Crystal & Space group & Method & Remark & Total spin moment per formula unit [μB] \\
\hline
USn3 & Pm-3m & PBEsol+U & not the ground state; doubtful & 1.24 \\